Simulation summary

Q: What does rVV10 give for Se8 Ta2 W1 Zr1 (#156)?
A: The frequency of the lowest Γ-point optical mode (negative values denote imaginary frequencies) is 10.89 cm^-1.

Q: What does AM05 give for B11 TiAg?
A: The frequency of the lowest Γ-point optical mode (negative values denote imaginary frequencies) is 96.65 cm^-1.

Task: estimate the HSE06 result for Hf2 N1 (#164).
Answer: frequency of the lowest Γ-point optical mode (negative values denote imaginary frequencies) 117.4 cm^-1